{"formula": "orthorhombic TaVWCrAgAl", "sg": "No. 38", "xc": "r2SCAN", "magnetic moment [μB/formula unit]": 1.28}
{"formula": "tetragonal NaTlAl2Se4", "sg": "No. 97", "xc": "r2SCAN+rVV10", "magnetic moment [μB/formula unit]": 0.00}
{"formula": "triclinic La4ZnNi3O10", "sg": "No. 2", "xc": "HSE06", "remark": "another spin order may be lower", "magnetic moment [μB/formula unit]": 4.00}
{"formula": "Ca4Mn3TiO10", "sg": "P1", "xc": "r2SCAN+U", "magnetic moment [μB/formula unit]": 8.00}
{"formula": "tetragonal FeNiSi2", "sg": "No. 123", "xc": "PBEsol", "remark": "another spin order may be lower", "magnetic moment [μB/formula unit]": 0.69}
{"formula": "orthorhombic CdAlSbSe", "sg": "No. 31", "xc": "r2SCAN+rVV10", "magnetic moment [μB/formula unit]": 0.00}
{"formula": "orthorhombic WCo5Pt6", "sg": "No. 65", "xc": "r2SCAN+rVV10", "magnetic moment [μB/formula unit]": 10.70}
{"formula": "cubic TiAgSn", "sg": "No. 216", "xc": "PBEsol+SOC", "remark": "not the ground state", "magnetic moment [μB/formula unit]": 0.56}